With r2SCAN+U, we obtain for Mn₂In₂O₇ (space group Fd3̄m) a bulk modulus divided by modulus of rigidity of 1.99, a longitudinal acoustic velocity of 7.49 km s⁻¹, a transverse elastic wave velocity vt of 4.11 km s⁻¹, an average sound velocity of 4.58 km s⁻¹, a Debye temperature (ΘD) of 623 K and a lower limit of lattice thermal conductivity of 1.8 W m-1 K-1. With r2SCAN+rVV10, we obtain for ordered TaSe₀.₅S₁.₅ (space group P6̄m2) (remark: metallic, and in good metals electrons carry most of the heat) a bulk modulus divided by modulus of rigidity of 1.77, a longitudinal acoustic velocity of 3.57 km s⁻¹, a transverse elastic wave velocity vt of 2.03 km s⁻¹, an average sound velocity of 2.25 km s⁻¹, a Debye temperature (ΘD) of 246 K and a lower limit of lattice thermal conductivity of 0.57 W m-1 K-1. Calculations on CoNiIr (space group Imm2) with r²SCAN (remark: metallic, and in good metals electrons carry most of the heat) yield a bulk modulus divided by modulus of rigidity of 2.35, a longitudinal acoustic velocity of 5.15 km s⁻¹, a transverse elastic wave velocity vt of 2.68 km s⁻¹, an average sound velocity of 3.00 km s⁻¹, a Debye temperature (ΘD) of 389 K and a lower limit of lattice thermal conductivity of 1.1 W m-1 K-1. With r²SCAN, we obtain for Ti₄AgIn₃ (space group I4/mmm) (remark: metallic, and in good metals electrons carry most of the heat) a bulk modulus divided by modulus of rigidity of 1.74, a longitudinal acoustic velocity of 5.05 km s⁻¹, a transverse elastic wave velocity vt of 2.88 km s⁻¹, an average sound velocity of 3.20 km s⁻¹, a Debye temperature (ΘD) of 358 K and a lower limit of lattice thermal conductivity of 0.85 W m-1 K-1.